{"compound": "rock-salt InP", "space_group": "Fm-3m", "method": "G0W0@r2SCAN", "inelastic lifetime τ of 2 eV electrons in the G0W0 approximation [fs]": 9.1, "G0W0 electron inelastic scattering length at 2 eV [nm]": 12.3, "G0W0 electron inelastic scattering length at 5 eV [nm]": 3.9, "G0W0 quasiparticle lifetime of holes 2 eV below the Fermi level [fs]": 3.5, "inelastic mean free path (IMFP) of 2 eV holes from G₀W₀ [nm]": 3.5}